MnO<sub>4</sub>SnZn (Imma, #74) by r2SCAN+U -> mean net atomic charge of Zn from Bader analysis 1.34 e, mean net atomic charge of Mn from Bader analysis 1.52 e, mean net atomic charge of Sn from Bader analysis 2.50 e, mean net atomic charge of O from Bader analysis -1.34 e
PdSn<sub>8</sub>Sr<sub>2</sub> (P4/mmm, #123) by DFT-r2SCAN -> mean net atomic charge of Sr from Bader analysis 1.30 e, mean net atomic charge of Pd from Bader analysis -0.71 e, mean net atomic charge of Sn from Bader analysis -0.24 e
GeLaRuSi<sub>2</sub> (I4mm, #107) by DFT-r2SCAN -> mean net atomic charge of La from Bader analysis 1.53 e, mean net atomic charge of Ru from Bader analysis -1.30 e, mean net atomic charge of Ge from Bader analysis -0.58 e, mean net atomic charge of Si from Bader analysis 0.18 e
Cu<sub>14</sub>MnPd (Amm2, #38) by DFT-r2SCAN -> mean net atomic charge of Mn from Bader analysis 0.74 e, mean net atomic charge of Pd from Bader analysis -0.55 e, mean net atomic charge of Cu from Bader analysis -0.01 e